DFT results

Q: What does HSEsol give for AgNaTe (No. 62)?
A: The volume of the unit cell is 293.8 Å³ and the number of atoms in the cell is 12.